Simulation summary

| Crystal | Space group | Case | Functional | Remark | Result | experiment |
|---|---|---|---|---|---|---|
| Rb3Mn2Cl8 | C2/m | - | r2SCAN+U+rVV10 | - | energy above hull 93 meV/atom; states at Fermi level 0.30 per eV per atom; unenhanced Sommerfeld coefficient 9.4 mJ/(mol K²); density 2.79 g/cm³ | - |
| CsCl-type RuAl | - | shear strain of +3% between the [001] and [110] directions | PBEsol+DMFT | - | electronic heat capacity coefficient γ 4.664 mJ/(mol K²) | - |
| hexagonal TaNb2AlB8 (tantalum niobium aluminum boride) | No. 191 | - | PBEsol+DMFT | - | electronic heat capacity coefficient γ 8.18 mJ/(mol K²) | - |
| KBiTe2 | R-3m | - | r2SCAN+rVV10 | - | isochoric heat capacity (50 K) 60.4 J/(mol K); isochoric heat capacity (100 K) 86.4 J/(mol K); isochoric heat capacity (200 K) 96.0 J/(mol K); isochoric heat capacity (298 K) 98.0 J/(mol K); isochoric heat capacity (600 K) 99.2 J/(mol K); isochoric heat capacity (1000 K) 99.6 J/(mol K) | - |
| NbFeAs | P-62m | - | PBEsol+DMFT | not the ground state | electronic heat capacity coefficient γ 21.438 mJ/(mol K²) | - |
| tetragonal MgAu2S2 (magnesium gold sulfide) | No. 92 | - | PET-MAD, harmonic, on a structure that the potential relaxed and DFT didn't | - | ratio of the lowest phonon gap's upper edge to its lower (1 if there is no gap) by a learned potential 1.16; zero-point energy by a learned potential 35.3 meV per atom; vibrational entropy at 298 K by a learned potential 187.0 J/(mol K) | - |
| Cr2CN | Pmmn | - | PBEsol+DMFT | - | electronic heat capacity coefficient γ 6.840 mJ/(mol K²) | - |
| YRhSi | Pnma | - | DFT (r2SCAN) | - | vibrational entropy (50 K) 7.2 J/(mol K); vibrational entropy (100 K) 28.2 J/(mol K); vibrational entropy (200 K) 66.0 J/(mol K); vibrational entropy (298 K) 92.4 J/(mol K); vibrational entropy (600 K) 142.5 J/(mol K); vibrational entropy (1000 K) 180.3 J/(mol K) | - |
| monoclinic MgPd3Pt6 intermetallic | No. 11 | - | DFT (r2SCAN) | - | energy above hull 41 meV/atom; cohesive energy 5.06 eV/atom; states at Fermi level 1.18 per eV per atom; unenhanced Sommerfeld coefficient 27.8 mJ/(mol K²); density 16.61 g/cm³; formation energy with spin-orbit coupling -0.238 eV/atom | - |
| tetragonal MgVGe (magnesium vanadium germanide) | No. 129 | (100) facet, 3.8 Å thick layer | PBEsol+DMFT | - | electronic heat capacity coefficient γ 13.581 mJ/(mol K²) | - |
| cubic FeCoRuSi (iron cobalt ruthenium silicide) | No. 216 | - | DFT (r2SCAN) | - | energy above hull 29 meV/atom; cohesive energy 5.50 eV/atom; states at Fermi level 0.22 per eV per atom; unenhanced Sommerfeld coefficient 2.04 mJ/(mol K²); density 8.50 g/cm³ | - |
| hexagonal-diamond Ge | No. 194 | - | r2SCAN, harmonic | - | ratio of the lowest phonon gap's upper edge to its lower (1 if there is no gap) by r2SCAN 1; zero-point energy by r2SCAN 35.5 meV per atom; vibrational entropy at 298 K by r2SCAN 31.6 J/(mol K) | Ge (cubic, Fd-3m): standard entropy = 31.1 J/(mol K) (298 K) |
| Mg2TeSe | Cm | - | r2SCAN+rVV10 | - | isochoric heat capacity (50 K) 32.8 J/(mol K); isochoric heat capacity (100 K) 60.4 J/(mol K); isochoric heat capacity (200 K) 85.2 J/(mol K); isochoric heat capacity (298 K) 92.8 J/(mol K); isochoric heat capacity (600 K) 98.0 J/(mol K); isochoric heat capacity (1000 K) 99.2 J/(mol K) | - |
| cubic LaScZnAl intermetallic | No. 216 | - | DFT (r2SCAN) | - | energy above hull 96 meV/atom; cohesive energy 3.60 eV/atom; states at Fermi level 0.68 per eV per atom; unenhanced Sommerfeld coefficient 6.40 mJ/(mol K²); density 4.94 g/cm³ | - |
| monoclinic PdV2S2Se4 | No. 12 | - | PBEsol+DMFT | - | electronic heat capacity coefficient γ 7.137 mJ/(mol K²) | - |
| 1T-Nb2CS2 | - | at p = 1 GPa | PBEsol+DMFT | - | electronic heat capacity coefficient γ 3.235 mJ/(mol K²) | - |